Calculated properties

MACE-MPA-0+D3(BJ) (machine-learned potential) run on GaAl2PSb2 in Cm finished: unit cell volume (12 atoms) = 303.8 Å³
rVV10 run on GaBr2I in P-1 finished: unit cell volume (Z = 2) = 276.5 Å³
r2SCAN+D4 run on orthorhombic Cd₄P₂I₃ in Pbca finished: unit cell volume (Z = 8) = 2088 Å³
PET-OMat-S (machine-learned potential) run on ScAlO3 in C2/m finished: unit cell volume (Z = 4) = 213.3 Å³
PET-OMAD-S+D3(BJ) (machine-learned potential) run on SnBr4 in P-43m finished: unit cell volume = 160.7 Å³, number of atoms in the cell = 5
DFT (PBEsol) run on tetragonal Ga₁₂Cu₂LaSr in I4/mmm finished: unit cell volume (Z = 2) = 587.5 Å³
DFT (PBEsol) run on tetragonal InAgTe₂ in I4̄2d finished: unit cell volume (16 atoms) = 528.1 Å³
PET-OMAD-S (machine-learned potential) run on hexagonal Sc₄GaC₂Pb in P6̄m2 finished: unit cell volume (Z = 1) = 140.8 Å³
r2SCAN meta-GGA run on triclinic AlGa₂AsTe₃ in P1 finished: unit cell volume (7 atoms) = 203.8 Å³
r2SCAN meta-GGA run on triclinic Sn₄Sc₃B in P1̄ finished: unit cell volume (Z = 4) = 682.2 Å³
r2SCAN meta-GGA run on tetragonal CrMnRbS₂ in I4̄m2 finished: unit cell volume (10 atoms) = 245.3 Å³
r2SCAN meta-GGA run on rhombohedral CuRu in R3̄m finished: unit cell volume (hexagonal axes) = 153.5 Å³, number of atoms in the cell = 12, volume per atom = 12.79 Å³